{"compound": "Ti2FeIr2PdZnGa", "space_group": "I212121", "system": "-1.2% uniaxial strain along [100]", "method": "DFT-r2SCAN", "net spin moment [μ_B/atom]": 0.06}